compound, symmetry, method, remark, result
Y4Rh9Si5, R-3m, DFT-r2SCAN, -, hull distance 27 meV per atom; cohesive energy per atom 6.01 eV/atom; DOS at the Fermi level 0.43 per eV per atom; unrenormalised electronic heat capacity coefficient 18.4 mJ/(mol K²); crystallographic density D_x 8.06 g/cm³
AgMg2GaSe4, "Pmn21, No. 31", "a learned potential, harmonic, at constant volume, without any electrons' part, on a structure that the potential relaxed and DFT didn't", -, harmonic phonon heat capacity at 298 K calculated with a machine-learned potential 185.6 J/(mol K)
GaAl2As3, "C222, No. 21", PET-OMAD-S (machine-learned potential), -, lowest zone-center optical phonon frequency (negative if imaginary) 73.61 cm^-1; mean linear expansion coefficient α at 300 K 4.501 10⁻⁶/K; Grüneisen constant γ at 300 K 0.543; C_p at 300 K 135.60 J/(mol K); standard entropy at 298.15 K 179.94 J/(mol K)
Mg2Ni3Sn3, "P63/mcm, No. 193", DFT-r2SCAN, -, hull distance 119 meV per atom; cohesive energy per atom 3.53 eV/atom; DOS at the Fermi level 0.40 per eV per atom; unrenormalised electronic heat capacity coefficient 7.60 mJ/(mol K²); crystallographic density D_x 6.94 g/cm³; formation enthalpy with spin-orbit coupling -0.137 eV/atom
Ba2PtAs2, "C2/m, No. 12", r²SCAN+rVV10, -, hull distance 39 meV per atom; cohesive energy per atom 4.51 eV/atom; DOS at the Fermi level 0.40 per eV per atom; unrenormalised electronic heat capacity coefficient 4.70 mJ/(mol K²); crystallographic density D_x 7.21 g/cm³; formation enthalpy with spin-orbit coupling -1.160 eV/atom
Sr2Au7Ge, P-4m2, DFT-r2SCAN, -, hull distance 94 meV per atom; cohesive energy per atom 3.60 eV/atom; DOS at the Fermi level 0.32 per eV per atom; unrenormalised electronic heat capacity coefficient 7.5 mJ/(mol K²); crystallographic density D_x 12.04 g/cm³; formation enthalpy with spin-orbit coupling -0.456 eV/atom
Y2Sc2O, "P4/mmm, No. 123", DFT-r2SCAN, -, hull distance 82 meV per atom; cohesive energy per atom 5.04 eV/atom; DOS at the Fermi level 1.04 per eV per atom; unrenormalised electronic heat capacity coefficient 12.25 mJ/(mol K²); crystallographic density D_x 4.31 g/cm³
Ca2ZnIn, "Fm-3m, No. 225", DFT-r2SCAN, -, hull distance 30 meV per atom; cohesive energy per atom 2.42 eV/atom; DOS at the Fermi level 0.50 per eV per atom; unrenormalised electronic heat capacity coefficient 4.72 mJ/(mol K²); crystallographic density D_x 4.07 g/cm³
TaCo3, "P63/mmc, No. 194", "r²SCAN, quasi-harmonic to first order, at constant pressure, with the electrons' part, if any", -, constant-pressure heat capacity C_p at 300 K computed with the r2SCAN functional 94.8 J/(mol K)
Fe2RuZnC, "P4/mmm, No. 123", DFT-r2SCAN, -, hull distance 135 meV per atom; cohesive energy per atom 4.85 eV/atom; DOS at the Fermi level 0.54 per eV per atom; unrenormalised electronic heat capacity coefficient 6.30 mJ/(mol K²); crystallographic density D_x 8.24 g/cm³
glassy FeCoB (atomic ratio Fe:Co:B = 77:10:13), -, DFT-r2SCAN, a learned potential made the glass, vibrational entropy (300 K) 3.21 k_B per atom; zero-point energy 44.0 meV per atom
ScMgZrCu, "P4mm, No. 99", DFT-r2SCAN, -, hull distance 90 meV per atom; cohesive energy per atom 3.89 eV/atom; DOS at the Fermi level 0.95 per eV per atom; unrenormalised electronic heat capacity coefficient 8.96 mJ/(mol K²); crystallographic density D_x 4.71 g/cm³